[r2SCAN meta-GGA] SrMgIn11 [C2/m]: size of the Mg NMR quadrupolar coupling C_Q = 3.34 MHz, Mg NQR frequency ν_NQR (highest line) = 0.974 MHz
[r2SCAN meta-GGA] Ba1 Ga2 Si2 Sr2 [Immm]: size of the Sr NMR quadrupolar coupling C_Q = 0.786 MHz, Sr NQR frequency ν_NQR (highest line) = 0.121 MHz, electric field gradient V_zz at Ga = 1.75 ×10²¹ V/m², quadrupole asymmetry parameter for gallium = 0.54, size of the Ga NMR quadrupolar coupling C_Q = 7.22 MHz, Ga NQR frequency ν_NQR (highest line) = 3.78 MHz
[r2SCAN meta-GGA] Ba1 Cu1 Sn2 [Cmcm]: size of the Cu NMR quadrupolar coupling C_Q = 6.12 MHz, Cu NQR frequency ν_NQR (highest line) = 3.06 MHz, electric field gradient V_zz at Sn = 6.09 ×10²¹ V/m², quadrupole asymmetry parameter for tin = 0.14
[r2SCAN meta-GGA] Cu1 Pd6 Sc1 [P4/mmm]: size of the Cu NMR quadrupolar coupling C_Q = 1.95 MHz, Cu NQR frequency ν_NQR (highest line) = 0.975 MHz